1. beta-lithium metatitanate, (101) slab: r2SCAN surface energy γ 0.87 J m⁻²
2. Ti2PTe2 in R-3m: r²SCAN+rVV10 bulk modulus 45 GPa
3. ScMg5 in P4/mmm: r2SCAN Re(ε) at 633 nm -24, ε2 at 633 nm 22
4. PrMg(111)/GaF3(0001) interface: r²SCAN+rVV10 shortest interfacial contact distance 2.03 angstrom, interfacial dipole shift -3.52 eV
5. ZnAl2B28 in P1, mobile electrons: HSE06 with spin–orbit coupling S at carrier concentration 1e+18 cm⁻³ and T = 600 K -628 μV/K, S at carrier concentration 1e+19 cm⁻³ and T = 600 K -430 μV/K, S at carrier concentration 1e+20 cm⁻³ and T = 600 K -237 μV/K, S at carrier concentration 1e+21 cm⁻³ and T = 600 K -64 μV/K
6. VZrPtS6 in P3m1: N12 (remark: doubtful: it includes the strain energy of another functional's geometry) enthalpy of formation -0.74 eV atom⁻¹
7. Co4Sc3Cr2V3O16 in P2, (001) slab: r2SCAN surface energy γ 1.30 J m⁻²
8. Ag2TeSe2S in Cc: r²SCAN+rVV10 single-crystal elastic constant C46 3.8 GPa
9. TiCuZn6 in P4/mmm: r2SCAN single-crystal elastic constant C11 196 GPa, single-crystal elastic constant C12 47.1 GPa, single-crystal elastic constant C13 91.1 GPa, single-crystal elastic constant C33 151 GPa, single-crystal elastic constant C44 73.5 GPa, single-crystal elastic constant C66 33.6 GPa
10. Janus SnSeS in P3m1, point defect Ni_Sn, in the growth limit that most favours this defect: r²SCAN+rVV10 with HSE06 band edges defect formation energy E^f for a mid-gap Fermi level 0.80 eV
11. TlHoS2 in R-3m: r²SCAN+rVV10 one-dimensional rms displacement of Tl atoms at 298 K 0.147 angstrom, one-dimensional rms displacement of Ho atoms at 298 K 0.087 angstrom, one-dimensional rms displacement of S atoms at 298 K 0.093 angstrom
12. K2CuBr2Cl2 in Fmmm: r²SCAN+rVV10 E_hull 17 meV/atom, cohesive energy (E_coh) 3.13 eV atom⁻¹, density ρ 2.97 g/cc
13. Pt2Si in I4/mmm, face: (0 0 1), rich: Si: r2SCAN minimum surface energy among (001) terminations at the Si-rich end of the chemical potential range 1.36 J m⁻², work function of the most stable (001) termination in the Si-rich limit 4.96 eV
14. Ba2TiO4(10-1)/ferroelectric orthorhombic ZrO2(110): r²SCAN+rVV10 with HSE06 band edges barrier height for holes going from Ba2TiO4 to ZrO2 0.21 eV, barrier height for electrons going from ZrO2 to Ba2TiO4 0.47 eV
15. (HBr)2(HI) in Cmc2_1: r²SCAN+rVV10 cell volume per atom 24.0 A^3/atom
16. LaAu4As in F-43m: r2SCAN minimum Au–Au interatomic distance 2.80 angstrom, nearest-neighbour bond length d(Au–As) 3.29 angstrom, nearest-neighbour bond length d(La–Au) 3.29 angstrom